DFT results

crystal & space group & theory & remark & result \\
\hline
Ag$_{2}$SSe$_{4}$Sr$_{2}$Zr & No. 8 & SevenNet-0 (machine-learned potential) & - & volume of the unit cell (20 atoms) 507.2 Å³ \\
BeHg$_{2}$PbS$_{4}$ & No. 111 & SCAN & - & unit-cell volume (8 atoms) 192.6 Å³ \\
LuNaO$_{8}$Si$_{2}$Sr$_{2}$ & No. 14 & DFT-r2SCAN & - & unit-cell volume (Z = 4) 748.2 Å³ \\
HgSO3F & P-1 & r2SCAN+D4 & - & unit cell volume 184.7 Å³; number of formula units Z 2 \\
Pt$_{4}$S$_{5}$Se$_{5}$Zr & No. 8 & r2SCAN+D3(BJ) & - & volume of the unit cell (Z = 2) 632.9 Å³; volume per atom 21.10 Å³ \\
Hf$_{2}$NbO$_{8}$V & No. 82 & MACE-MPA-0 (machine-learned potential) & - & cell volume (Z = 2) 264.8 Å³ \\
MgHfO3 & Cmce & SevenNet-0 (machine-learned potential) & - & unit cell volume (40 atoms) 494.0 Å³; volume per atom 12.35 Å³ \\
Bi3O3S & R-3 & DFT-r2SCAN & - & cell volume V (hexagonal axes) 847.6 Å³; number of atoms in the cell 42 \\
Li$_{2}$O$_{6}$OsTa & No. 146 & DFT-PBE & - & cell volume (hexagonal axes, 30 atoms) 317.8 Å³ \\
CdO$_{6}$WZn$_{2}$ & No. 44 & DFT-PBEsol & - & conventional cell volume 298.8 Å³; number of formula units Z 2 \\
Co$_{2}$F$_{6}$V & No. 136 & r2SCAN+U & - & cell volume (18 atoms) 214.9 Å³ \\
HfO$_{8}$Zr$_{3}$ & No. 38 & PET-MAD-S 1.6 (machine-learned potential) & - & conventional cell volume 270.0 Å³; number of formula units Z 2 \\
HoNaO$_{2}$ & No. 166 & DFT-r2SCAN & - & unit-cell volume (hexagonal axes) 163.6 Å³; number of formula units Z 3 \\
As$_{2}$B$_{3}$GaN$_{2}$ & No. 160 & DFT-PBEsol & - & unit cell volume (hexagonal axes) 269.8 Å³; number of formula units Z 3; volume per atom 11.24 Å³ \\
C$_{6}$H$_{9}$N$_{3}$S$_{2}$ & No. 4 & rVV10 & doubtful & unit-cell volume 461.5 Å³; number of atoms in the cell 40 \\
In6P3AsSb2 & P3m1 & PET-MAD-S 1.6 (machine-learned potential) & - & unit cell volume 348.5 Å³; number of formula units Z 1; volume per atom 29.04 Å³ \\
TeZn & No. 166 & HSE06+D3 & - & unit cell volume (hexagonal axes) 339.1 Å³; number of formula units Z 6; volume per atom 28.25 Å³ \\
Ba$_{2}$O$_{7}$Si$_{2}$Zn & No. 15 & r2SCAN+rVV10 & - & cell volume V (48 atoms) 704.6 Å³; volume per atom 14.68 Å³ \\
RbZnSbCl6 & P312 & PET-OMAD-S+D3(BJ) (machine-learned potential) & - & unit cell volume (Z = 1) 258.9 Å³; volume per atom 28.77 Å³ \\
MgSe$_{4}$Zn$_{3}$ & No. 160 & DFT-r2SCAN & - & cell volume V (hexagonal axes) 566.0 Å³; number of formula units Z 3 \\
wurtzite InP & P63mc & GFN1-xTB (tight binding) & - & cell volume V 106.8 Å³; number of formula units Z 2 \\
fcc Rh & - & rSCAN & - & conventional cell volume (4 atoms) 54.94 Å³ \\
β-Zr & Im-3m & PET-MAD-S 1.6 (machine-learned potential) & - & unit cell volume (2 atoms) 46.36 Å³; volume per atom 23.18 Å³ \\
AsIrTe & No. 198 & MS2 & - & cell volume 233.0 Å³; number of formula units Z 4; volume per atom 19.42 Å³ \\
Ga$_{3}$Ir$_{4}$Zn & No. 123 & PET-MAD-S 1.6 (machine-learned potential) & - & conventional cell volume 109.3 Å³; number of formula units Z 1; volume per atom 13.66 Å³ \\
BeO$_{4}$PbSi & No. 8 & DFT-r2SCAN & - & unit-cell volume 178.1 Å³; number of atoms in the cell 14 \\
MoS$_{3}$Se$_{3}$W$_{2}$ & No. 8 & MACE-MPA-0+D3(BJ) (machine-learned potential) & - & unit cell volume 341.4 Å³; number of formula units Z 2 \\
triclinic Rh₂TeBr₄Cl & P1̄ & r2SCAN+D4 & - & unit cell volume (Z = 2) 402.2 Å³; volume per atom 25.14 Å³ \\
orthorhombic CdMgPbS₅Sn₂ & Amm2 & DFT-PBE & - & unit cell volume 946.8 Å³; number of formula units Z 4 \\
Cu$_{3}$NbO$_{16}$P$_{4}$ & No. 6 & DFT-r2SCAN & - & unit cell volume (24 atoms) 279.6 Å³; volume per atom 11.65 Å³ \\
AlInP$_{2}$ & No. 156 & GFN1-xTB (tight binding) & - & unit cell volume 95.24 Å³; number of formula units Z 1 \\
AgSiY & No. 189 & OFR2 & - & volume of the unit cell (9 atoms) 175.7 Å³ \\